Simulation summary

Calculations on SnNb3C [No. 63] (+2% (100) biaxial strain) with DFT (PBEsol) yield an average of the two in-plane principal stresses (tension taken as positive) of 3.846 GPa.
With hybrid DFT (HSE06), we obtain for SnPb3SeTe2S [No. 25] (-0.8% (001) biaxial strain) an average of the two in-plane principal stresses (tension taken as positive) of -0.753 GPa.
With DFT (r2SCAN), we obtain for In2Au3Ag3 [No. 5] (under biaxial strain of +3% in the (001) plane, other dimensions fixed) an average of the two in-plane principal stresses (tension taken as positive) of 5.423 GPa.